Calculated properties

Calculations on LiMnPd2 (Fm-3m) with TM yield an electronic density of states near the Fermi level (within about 0.2 eV) of 0.263 states/eV per atom, a mean magnitude of the group velocity on the Fermi surface of 7.292 10⁵ m/s, a spin polarization P close to the Fermi level of -4.99 % and a maximum spin magnetic moment on a single atom of 3.902 μB.